First-principles data

Compound  Space group  System  Method  Remark  Result
tetragonal La$_{4}$Si$_{2}$O$_{7}$S$_{3}$  I4$_{1}$/amd  Zr replacing La, site 16h at 0 0.01 0.34, in the growth that favours it most  r2SCAN with HSE06 band edges  further charges may be stable  formation energy at the VBM for charge state +2 -0.40 eV; formation energy at the VBM for charge state +1 -0.64 eV; formation energy at the VBM for charge state 0 2.13 eV; formation energy at the VBM for charge state -1 5.09 eV; formation energy at the VBM for charge state -3 12.59 eV
Ba2TeSe2  I4/mmm  I on Se's site, in the growth that favours it most  r2SCAN+rVV10 with HSE06 band edges  -  formation energy at the VBM for charge state +1 0.23 eV; formation energy at the VBM for charge state 0 1.30 eV; formation energy at the VBM for charge state -1 2.97 eV
monoclinic Cu$_{2}$ZnSiTeS$_{3}$  Cm  F replacing Te, in the growth that favours it most  r2SCAN with HSE06 band edges  further charges may be stable  formation energy at the VBM for charge state +1 0.59 eV; formation energy at the VBM for charge state -1 3.46 eV
Na2S2O3  P21/c  interstitial H, in the growth that favours it most  r2SCAN with HSE06 band edges  -  formation energy at the VBM for charge state +1 -0.56 eV; formation energy at the VBM for charge state 0 1.25 eV; formation energy at the VBM for charge state -1 4.54 eV
Ba2TiSnO6  Fm-3m  interstitial H, in the growth that favours it most  r2SCAN with HSE06 band edges  further charges may be stable  formation energy at the VBM for charge state +1 -1.34 eV; formation energy at the VBM for charge state 0 2.28 eV; formation energy at the VBM for charge state -1 6.98 eV
monoclinic Sr$_{2}$Bi$_{2}$O$_{2}$S$_{3}$  C2/m  F replacing S, site 4i at 0.37 0 0.29, in the growth that favours it most  r2SCAN with HSE06 band edges  further charges may be stable  formation energy at the VBM for charge state 0 1.59 eV; formation energy at the VBM for charge state -1 2.88 eV
triclinic AgZn$_{3}$InS$_{5}$  P1  N replacing S, site 1a at 0.86 0.13 0.4, in the growth that favours it most  r2SCAN with HSE06 band edges  -  formation energy at the VBM for charge state +1 3.99 eV; formation energy at the VBM for charge state 0 4.11 eV; formation energy at the VBM for charge state -1 4.28 eV
orthorhombic BaHfF$_{6}$  Cmme  Ba self-interstitial, in the growth that favours it most  r2SCAN with HSE06 band edges  further charges may be stable  formation energy at the VBM for charge state +2 -8.80 eV; formation energy at the VBM for charge state 0 6.77 eV